## LaMn2Ni3 (110) surface [Cmmm, orthorhombic]
r2SCAN results
Ead (intact N2, r2SCAN): -1.80 eV